- Mg3Lu, (111) film, about 10 Å thick, with Li for the outermost Lu: revPBE computed band gap 0.00 eV
- InTeI (Pca2_1, #29): HSE06+D3 computed band gap 2.48 eV
- high quartz (silica), P = 5 GPa: HSE06@PBE computed band gap 7.52 eV [expt.: SiO2 (phase not stated) at ambient pressure: band gap 9.0 eV (indirect)]
- RbNaZn2Sb2 (P-3m1, #164): DFT-r2SCAN computed band gap 0.99 eV
- layered hexagonal MgMoN2: DFT-HSE06 computed band gap 1.57 eV
- Pb2InBr5 (I4/mcm): DFT-HSE06 computed band gap 3.28 eV
- Fe3Pt2Cu (Cmmm, #65): r2SCAN+rVV10 computed band gap 0.00 eV
- Pt2CuB (R3m, #160): DFT-r2SCAN computed band gap 0.00 eV
- KBH4 (R3m): DFT-HSE06 computed band gap 7.39 eV
- Li5Au5Zn6In4 (I-4, #82): DFT-r2SCAN computed band gap 0.00 eV
- rock-salt strontium selenide, P = 4 GPa: GW (G0W0 from PBE) computed band gap 3.24 eV [expt.: SrSe (NaCl structure, Fm-3m) at ambient pressure: band gap 3.81 eV (2 K, indirect, X-Gamma)]
- WTeO5 (P2_1, #4): DFT-HSE06 computed band gap 3.50 eV